half-Heusler PbPtZr was studied in HSE06, where its calculated E_g^dir equals 2.04 eV and its calculated band gap with SOC equals 0.97 eV.
A neutral Sn vacancy in SnTe (space group P-3m1) (36-atom cell, Te-rich) was studied in r2SCAN, where its formation energy equals -0.8 eV.
Within r²SCAN+U, BaVF6 (space group C2/m) is found to have an effective density of states for holes at room temperature of 5.4e+20 cm⁻³, an E(VB) − E(VB−1) in the spin channel of the valence-band maximum of 2.32 eV and a separation of the valence-band edges of the two spin channels of 2.40 eV.
Within r²SCAN + SOC, holes in LiMnO4·3H2O (space group P63mc) (remark: The holes are so heavy that they may hop rather than move in bands, which the calculation assumes) is found to have a thermopower at room temperature for a doping level of 1e+18 cm⁻³ of 864 uV/K, a thermopower at room temperature for a doping level of 1e+19 cm⁻³ of 666 uV/K, a thermopower at room temperature for a doping level of 1e+20 cm⁻³ of 467 uV/K and a thermopower at room temperature for a doping level of 1e+21 cm⁻³ of 266 uV/K.
AlLaNiZn (space group R3m) was studied in r2SCAN, where its real permittivity ε′ at 633 nm equals -5.3 and its imaginary permittivity ε″ at 633 nm equals 15.
In3Se3Te (space group R-3) (for T = 300 K) was studied in r²SCAN+rVV10, where its median phonon MFP for thermal transport equals 44 nm, its median group velocity v_g of the heat carriers equals 1.6 km s⁻¹ and its median lifetime of heat-carrying phonons equals 22 ps.
Within r2SCAN, Rh3Si4Y2Zn (space group P-4m2) is found to have an orbital-resolved DOS at E_F for Y 4d (eV⁻¹ per Y atom) of 0.64, an orbital-resolved DOS at E_F for Rh 4d (eV⁻¹ per Rh atom) of 0.50, an orbital-resolved DOS at E_F for Zn 3d (eV⁻¹ per Zn atom) of 0.021 and an orbital-resolved DOS at E_F for Si 3p (eV⁻¹ per Si atom) of 0.37.
BNaO5U (space group Pbcm) was studied in r2SCAN (remark: without LO-TO splitting), where its highest optical phonon frequency at Γ equals 1406 cm-1.
AuBaGa2Ge (space group P4mm) was studied in r2SCAN, where its average atomic basin volume of barium from Bader analysis equals 25.6 Å^3, its average atomic basin volume of gold from Bader analysis equals 26.7 Å^3, its average atomic basin volume of gallium from Bader analysis equals 20.0 Å^3 and its average atomic basin volume of germanium from Bader analysis equals 21.1 Å^3.
Ag2Br8Ca3 (space group C2/m) was studied in r²SCAN+rVV10, where its energy above the convex hull equals 22 meV atom⁻¹, its energy of cohesion equals 3.61 eV atom⁻¹ and its density equals 4.09 g/cm^3.
Within r2SCAN, Ga2LaSn (space group P4/mmm) is found to have a V/N of 24 Å³/atom.
Within r2SCAN, Ba2Ga3MgPt4 (space group P-4m2) is found to have an absolute value of the nuclear quadrupole coupling constant of magnesium of 4.09 MHz and a highest NQR transition frequency for Mg of 1.23 MHz.
Within r²SCAN+rVV10, Ca2BN (space group C2/m) is found to have an absolute value of the nuclear quadrupole coupling constant of nitrogen of 0.964 MHz and a highest NQR transition frequency for N of 0.809 MHz.
Within r²SCAN+U, GaSnMoO6 (space group P42nm) is found to have an electron effective mass for density of states calculations of 3.9 m0, an effective density of states in the conduction band at room temperature of 2e+20 cm⁻³, an energy difference from the first conduction band to the next with the same spin of 0.33 eV, an effective mass of a hole (m*_h) of 2.8 m0, a hole density-of-states effective mass of 5.9 m0 and an effective density of states for holes at room temperature of 3.6e+20 cm⁻³.
Within r2SCAN, AuMg2Pd6 (space group P42/mnm) is found to have a L* of 81, a CIELAB a* of 2, a CIE 1976 b* coordinate of 3 and a metric chroma C*_ab of 3.
Within PBEsol, GeSi5 (space group C222) is found to have a V/N of 20 Å³/atom.
NiO24P6V5 (space group P1) was studied in r²SCAN+U, where its effective density of states for holes at room temperature equals 6.5e+20 cm⁻³, its E(VB) − E(VB−1) in the spin channel of the valence-band maximum equals 0.21 eV and its separation of the valence-band edges of the two spin channels equals 0.99 eV.
Ba2O6SbZn (space group R-3m) was studied in r2SCAN, where its first moment of the normalized phonon density of states equals 279 cm-1, its Debye temperature Θ_D based on the mean phonon frequency ⟨ω⟩ equals 535 K, its widest gap in the phonon density of states equals 76 cm-1, its vibrational energy at 0 K equals 51.9 meV atom⁻¹ and its isochoric specific heat capacity (298 K) equals 0.373 J/g·K.
Within r²SCAN+rVV10, C8H2Ag5N5O9 (space group P-1) is found to have an electron band mass of 1.60 m0.
Within r2SCAN, Ag12Al3Mg (space group P4/mmm) is found to have an interband part of Im ε(ω) at a photon energy of 0.5 eV of 85, an interband part of Im ε(ω) at a photon energy of 0.75 eV of 27, an interband part of Im ε(ω) at a photon energy of 1 eV of 9.6, an interband part of Im ε(ω) at a photon energy of 1.25 eV of 5.0, an interband part of Im ε(ω) at a photon energy of 1.5 eV of 4.0 and an interband part of Im ε(ω) at a photon energy of 2 eV of 8.1.
Antisite Hg on the Ba sublattice (HgBa) in BaHgSe2 (space group Pmc21) (at (0, 0.39, 0.32) on Wyckoff site 2a, growth optimized to form this defect) was studied in r²SCAN+rVV10 with HSE06 band edges, where its energy of defect formation with the Fermi level at the gap centre equals 0.99 eV.
Within HSEsol, CsPo(11-20) (space group P63/mmc) (thickness t = 9.3 Å) is found to have a calculated band gap E_g of 0.0 eV.
BeCs2F4 (space group Pnma) was studied in HSE06, where its calculated E_g^dir equals 9.13 eV and its calculated band gap with SOC equals 9.06 eV.
Mo4O3Zr9 (space group P63/mmc) was studied in r2SCAN, where its V/N equals 17 Å³/atom.